Ge3F8 in P21/c; r2SCAN+rVV10; mean electron mass 1.00 electron masses
Ca3AgHf3F20 in P6_3/m; r2SCAN0; net moment 0.00 μB per atom